{"formula": "Cd2Br3Cl3", "sg": "C2", "case": "at 1.5 GPa", "xc": "DFT (r2SCAN)", "lowest zone-center optical phonon frequency (negative if imaginary) [1/cm]": 36.10, "relative permittivity εr (electronic contribution, averaged over directions)": 3.768, "polarization-averaged long-wavelength refractive index": 1.941}
{"formula": "monoclinic LiHI", "sg": "C2/m", "xc": "r2SCAN+rVV10", "conduction-band mass along the layers [m0]": 0.50, "m*_DOS (electrons) [m0]": 0.59, "effective density of states at the conduction band edge at 300 K [per cm³]": 1.1e+19, "energy separation between the two lowest conduction bands [eV]": 1.38, "effective mass (holes) [m0]": 6.4, "hole effective mass parallel to the layers [m0]": 5.0}
{"formula": "Ca4PdGe3", "sg": "Pmm2", "xc": "DFT (r2SCAN)", "spectral reflectance R(λ) at 450 nm [%]": 45, "spectral reflectance R(λ) at 550 nm [%]": 47, "spectral reflectance R(λ) at 633 nm [%]": 42, "spectral reflectance R(λ) at 650 nm [%]": 42}
{"formula": "monoclinic LaV(PO4)2", "sg": "C2/m", "xc": "r2SCAN+U", "E_hull [meV atom⁻¹]": 44, "crystallographic density Dx [g/cm3]": 4.09}
{"formula": "tetragonal BaGeP2", "sg": "I-42d", "xc": "r2SCAN+rVV10", "E_hull [meV atom⁻¹]": 59, "cohesive energy per atom [eV atom⁻¹]": 4.07, "crystallographic density Dx [g/cm3]": 4.42}
{"formula": "cubic RuNi3Al4", "sg": "Im-3m", "xc": "PET-OMat-S (machine-learned potential)", "lowest zone-center optical phonon frequency (negative if imaginary) [1/cm]": 111.9}
{"formula": "Pnma YScO3(100) on P41212 MgAs4(100)", "xc": "r2SCAN+rVV10 with HSE06 band edges", "Ev(YScO3) - Ev(MgAs4) [eV]": -2.35, "Ec(YScO3) - Ec(MgAs4) [eV]": 2.55}
{"formula": "tetragonal Ba2YPd4Sn3", "sg": "P-4m2", "xc": "DFT (r2SCAN)", "total DOS at the Fermi energy calculated with SOC [per eV per atom]": 0.53}
{"formula": "monoclinic Fe5Ge3", "sg": "C2/c", "xc": "DFT (r2SCAN)", "mean Fe Bader volume [Å3]": 11.2, "mean Ge Bader volume [Å3]": 16.1}
{"formula": "orthorhombic W6PCl17", "sg": "Imm2", "case": "neutral Cl vacancy defect (site 2 of 8), supercell size: 24 atoms, reference: pure elements", "xc": "DFT (r2SCAN)", "remark": "doubtful: it includes the strain energy of another functional's geometry", "formation energy E_f [eV]": 2.91}
{"formula": "Fm-3m NaCl(100) on Fm-3m AgBr(100)", "xc": "r2SCAN+rVV10", "separation work [J/m^2]": 0.566, "d_min (film–substrate) [Å]": 2.82, "interfacial dipole shift [eV]": -0.753}
{"formula": "valentinite (diantimony trioxide)", "case": "Fe-for-Sb substitution, in the growth limit that most favours this defect", "xc": "r2SCAN with HSE06 band edges", "remark": "further charges may be stable", "formation energy at the VBM for charge state -1 [eV]": 2.97, "formation energy at the VBM for charge state -2 [eV]": 5.88}
{"formula": "hexagonal Sc4SnBiN2", "sg": "P-6m2", "xc": "DFT (r2SCAN)", "Fermi-level density of states [per eV per atom]": 0.51}
{"formula": "orthorhombic LiCaSb", "sg": "Pnma", "xc": "r2SCANh", "magnetic moment per atom [μ_B/atom]": 0.00}
{"formula": "orthorhombic TlCaInSe3", "sg": "Cmcm", "xc": "r2SCAN+rVV10", "theoretical minimum vertical gap between the valence and conduction bands [eV]": 1.65, "bandgap calculated with spin–orbit coupling (SOC) [eV]": 1.56}
{"formula": "Ca3Cu6Al2", "sg": "Im-3m", "xc": "DFT (r2SCAN)", "interband imaginary permittivity ε″ at 3 eV": 8.2, "interband imaginary permittivity ε″ at 5 eV": 4.5}
{"formula": "B33 ZrNi(010) surface", "sg": "Cmcm", "xc": "RPBE", "nitrogen adsorption energy calculated with the RPBE functional [eV]": -1.34}
{"formula": "orthorhombic Zr3Ta", "sg": "Cmcm", "xc": "DFT (r2SCAN)", "unscreened Drude plasma frequency ħω_p [eV]": 3.88, "smallest principal value of unscreened ħω_p [eV]": 3.74, "lowest plasmon energy [eV]": 17.30, "Q_LSP (−ε′/ε″) at 633 nm": 0.21, "absorptance averaged over the solar spectrum in the opaque limit [%]": 37, "visible light transmittance of a 10 nm film [%]": 25}
{"formula": "BaNd2CuO5", "sg": "P4/mbm", "xc": "DFT (r2SCAN)", "enthalpy of formation [eV atom⁻¹]": -2.88}
{"formula": "cubic PbTiO3(100)/PbFCl-type NdOCl(001) heterostructure", "xc": "r2SCAN+rVV10 with HSE06 band edges", "remark": "4f levels left out", "Ev(PbTiO3) - Ev(NdOCl) [eV]": 2.61, "Ec(PbTiO3) - Ec(NdOCl) [eV]": -0.63}
{"formula": "BiRuO4", "sg": "C2/c", "xc": "r2SCAN shifted to the HSE06 gap", "refractive index at 589 nm nearly normal to the bc plane": 3.60, "refractive index n along [010] at λ = 589 nm": 4.21, "principal index of refraction at λ = 589 nm with vibration direction 5° from c": 4.99}
{"formula": "monoclinic CoCrO4·H2O", "sg": "C2/c", "xc": "r2SCAN+U", "asymptotic Curie temperature [K]": -56}
{"formula": "orthorhombic tungsten mononitride", "sg": "Pnma", "xc": "HSE03", "theoretical E_gap [eV]": 0.00}
{"formula": "hexagonal BaSb", "sg": "P-62m", "xc": "r2SCAN with spin–orbit coupling", "remark": "The undoped crystal's own electrons and holes change the coefficient by 10 μV/K or more up to 10¹⁹ per cm³ at 600 K and up to 10²⁰ at 900 K, and the second set's often at heavier doping and lower temperature too. Those values, of which some even have their sign reversed, hang on the gap, and on giving electrons and holes the same relaxation time. r2SCAN usually makes a gap too narrow. HSE06 gives these bands a gap of 0.50 eV", "Seebeck coefficient α at 300 K without doping [uV/K]": -325, "Seebeck coefficient α at 600 K without doping [uV/K]": -247, "Seebeck coefficient α at 900 K without doping [uV/K]": -238}